Computed values

CsCl-type CoSi in Pm-3m by PBEsol+DMFT → γel 6.580 mJ/(mol K²); vs experimental value: CoSi (B20, P213): Sommerfeld coefficient 1.1 mJ/(mol K²)
tetragonal AlGa₂Mo in I4/mmm by PBEsol+DMFT → γel 10.068 mJ/(mol K²)
orthorhombic Co₂SiZn in Cmmm by PBEsol+DMFT → γel 7.740 mJ/(mol K²)
rhombohedral Co₇Mo₂Nb₄ in R3m by PBEsol+DMFT → γel 41.70 mJ/(mol K²)